Compound, Symmetry, Method, Result
Cr₅Ge₃, I4/mcm, DFT-r2SCAN, conventional cell volume (Z = 4) 471.7 Å³
ordered Cd₀.₆₂₅Zn₀.₃₇₅Te, Cm, DFT-PBE, conventional cell volume 1075 Å³; number of atoms in the cell 32; volume per atom 33.59 Å³